Compound; Space group; Functional; Calculated band gap [eV]
CuHgSi3As5; P1; HSE06 hybrid DFT; 1.09